Computed values

Cl2 Er1 in P6_3/mmc, hexagonal; vdW-DF-cx (remark: 4f moments left out); total magnetic moment per formula unit: 0.00 μB
Br3 Cl3 Rb2 V2 in Pm, monoclinic; mTASK (remark: not the ground state); magnetic moment per formula unit: 6.0 μB
BaRhH3 in Pm-3m; r²SCAN; magnetic moment: 0.00 μB per formula unit
B2 Pt3 in Pbcn, orthorhombic; r²SCAN; total spin moment: 0.00 μB per formula unit
Eu1 Hg3 in P6_3/mmc, hexagonal; r²SCAN; magnetic moment: 0.00 μB per formula unit
Ba2 Co1 Nb1 O6 in I4/mmm, tetragonal; r2SCAN+U; net moment: 0.00 μB/formula unit
Cr1 K1 O7 P2 in C2, monoclinic; HSE (remark: another spin order may be lower); net magnetic moment: 3.00 μB/formula unit
L10 NiPt in P4/mmm; GGA-PBEsol; magnetic moment per formula unit: 0.94 μB